Computed values

With r²SCAN, we obtain for SnCdSiO5 (C2/c) a lowest zone-center optical phonon frequency (negative if imaginary) of 12.95 cm^-1.

Calculations on MgSc2GeO6 (P-3m1) (+1.6% biaxial strain in the (0001) plane, other dimensions held) with LDA+SOC yield a lowest zone-center optical phonon frequency (negative if imaginary) of 70.22 cm^-1.

Calculations on HfTe2 (P63mc) (+2% biaxial strain in the (0001) plane) with r²SCAN+rVV10 yield a lowest zone-center optical phonon frequency (negative if imaginary) of 16.23 cm^-1.

With SevenNet-0 (machine-learned potential), we obtain for SnSi3 (Cm) a lowest zone-center optical phonon frequency (negative if imaginary) of 74.56 cm^-1.

With r²SCAN, we obtain for RuPbTeO6 (P312) (under biaxial strain of -2% in the (0001) plane) a lowest zone-center optical phonon frequency (negative if imaginary) of 75.91 cm^-1.

With GGA-PBEsol, we obtain for ZrSrSeO6 (P312) (same cell size and shape as SrZrTeO6) a lowest zone-center optical phonon frequency (negative if imaginary) of 92.75 cm^-1, a mean high-frequency relative permittivity of 3.963, an isotropically averaged refractive index n(λ → ∞) of 1.991 and a signed birefringence (nε − nω) of -0.348.

Calculations on Ti3MoN2 (Imma) with GGA-PBEsol yield a lowest zone-center optical phonon frequency (negative if imaginary) of -47.28 cm^-1.

With GGA-PBEsol, we obtain for SnHfO3 (R3m) (-4.5% biaxial strain in the (0001) plane) a lowest zone-center optical phonon frequency (negative if imaginary) of 133.0 cm^-1, a mean high-frequency relative permittivity of 6.016, an isotropically averaged refractive index n(λ → ∞) of 2.453 and a signed birefringence (nε − nω) of -0.039.